r2SCAN with HSE06 band edges predicts that a Ta-on-Al antisite in tetragonal aluminum orthotantalate (space group I4₁md) has a zero phonon line (hole capture at charge +1) of 3.35 eV, a relaxation energy (hole capture at charge +1) of 1.12 eV, a mean phonon energy (hole capture at charge +1) of 72 meV, a lower bound on the Huang Rhys factor (hole capture at charge +1) of 15.6 and an emission peak if radiative (hole capture at charge +1) of 2.23 eV.
r2SCAN meta-GGA gives CuMnCrS4 (space group Imma) a net magnetic moment of 0.86 μB per atom.
HSE06 hybrid DFT predicts that a Sr-on-Dy antisite in double perovskite Sr₂DyNbO₆ (remark: 4f levels left out) has a transition level above valence band (+1/-1) of 0.89 eV and a transition level below conduction band (+1/-1) of 3.98 eV.
r2SCAN and HSE06 gives GdBO3 (space group C2/c) a static dielectric constant of 12.0.
r2SCAN+rVV10 predicts that monoclinic Rb₂PbSeS (space group P2₁/m) has an energy above hull of 16 meV/atom, a cohesive energy of 3.15 eV/atom, a density of 4.22 g/cm³ and a formation energy with spin-orbit coupling of -1.019 eV/atom.
r2SCAN+rVV10 predicts that monoclinic Sn₆SbTe₃S₂ (space group C2/m) has a formation energy of -0.25 eV per atom.
r2SCAN meta-GGA predicts that a neutral Bi-site vacancy in monoclinic SrBi(CO₃)₂ (space group C2/c) (Bi-rich) (remark: Another defect let the crystal relax to a form that is 5 meV per atom lower, so the crystal may be unstable, though in a metal so small a gain may come from the sampling of k-points) has a formation energy of 1.95 eV.
r2SCAN meta-GGA predicts that tetragonal Co₄Ni₁₅Ge (space group P4/mmm) has a net magnetic moment of 0.89 μB per atom.
r2SCAN meta-GGA predicts that trigonal ordered In₀.₂₅Ga₀.₇₅P (space group P3m1) (remark: without LO-TO splitting) has a highest zone-center phonon frequency of 384 cm⁻¹.
r2SCAN with HSE06 band edges gives a Mn atom occupying a Te lattice site in monoclinic P₂Te₂O₉ (space group Cc) (site 4a at 0.03 0.47 0.06) a unpaired electrons (charge +3) of 2.
r2SCAN meta-GGA predicts that tetragonal Ba₅Ge₃F (space group I4/mcm) has a states at the Fermi level per eV per atom of its element (Ba 5d) of 0.36, a states at the Fermi level per eV per atom of its element (Ge 4s) of 0.012, a states at the Fermi level per eV per atom of its element (Ge 4p) of 1.16 and a states at the Fermi level per eV per atom of its element (F 2p) of 0.016.
r2SCAN meta-GGA predicts that rhombohedral Mg₂Pd₄InSb (space group R3̄m) has an elastic constant (C11) of 187 GPa, an elastic constant (C12) of 94.3 GPa, an elastic constant (C13) of 79.2 GPa, an elastic constant (C33) of 204 GPa, an elastic constant (C44) of 28.5 GPa and an elastic constant (C14) of -22.6 GPa.
r2SCAN + spin-orbit coupling predicts that trigonal Mg₂ZnO₃ (space group P3̄m1) has a r2SCAN gap with the coupling of 3.89 eV.
PET-MAD-S 1.6+D3(BJ) (machine-learned potential) predicts that Cs3VO4 (space group Imm2) has a volume of 23.3 Å³ per atom.
r2SCAN meta-GGA predicts that orthorhombic NaAuUS₃ (space group Cmcm) has a mean electron effective mass of 3.20 electron masses.
r2SCAN meta-GGA gives rhombohedral YSiO (space group R3̄m) an electron density of states mass of 3.2 m_e, an effective density of conduction states at 300 K of 1.4e+20 per cm³, a distance to the next conduction band of 0.41 eV, a hole mass of 0.94 m_e, a hole density of states mass of 1.9 m_e and an effective density of valence states at 300 K of 6.4e+19 per cm³.
r2SCAN+rVV10 gives monoclinic CsPaSe₂ (space group P2₁/m) a net magnetic moment of 0.50 μB per atom.
r2SCAN meta-GGA predicts that orthorhombic Y₂HfS₅ (space group Pnma) (at 300 K) has a cubic forces at classical thermal displacements percent of harmonic of 15, a four phonon percent of heat carrying phonons scattering of 3 and a tunnelling percent of conductivity of 9.
r2SCAN meta-GGA gives cubic Sc₁₂Fe₆Sn (space group Im3̄) a net magnetic moment of 0.41 μB per atom.
r2SCAN meta-GGA gives NaTl2Rh3O8 (space group R3m) a states at the Fermi level of 0.088 per eV per atom.
DFT (PBEsol) gives rhombohedral ordered NaTa₀.₅Nb₀.₅O₃ (space group R3) a mean electronic relative permittivity of 5.320, a long-wavelength refractive index (mean over directions) of 2.306 and a birefringence (extraordinary less ordinary index) of -0.028.
PET-OMAD-S (machine-learned potential) gives tetragonal ordered In₀.₆Ga₀.₄Sb (space group I4̄m2) a lowest optical phonon at the zone centre (negative if imaginary) of 37.40 cm⁻¹, a mean lattice thermal conductivity at 300 K of 8.348 W/(m K), a lattice thermal conductivity across the c axis at 300 K of 9.365 W/(m K) and a mean lattice thermal conductivity at 300 K with a single isotope of each element of 8.400 W/(m K).
TASK gives Cs2PbBr2ClI (space group I4mm) a hole mass (harmonic mean over directions) of 0.408 m_e.
PBEsol+DMFT predicts that a neutral Li-on-Mo antisite in O3-LiMoO₂ (28-atom cell) has a largest lasting moment of a d shell in the paramagnet of 0.081 μB and a largest instantaneous moment of a d shell of 1.618 μB.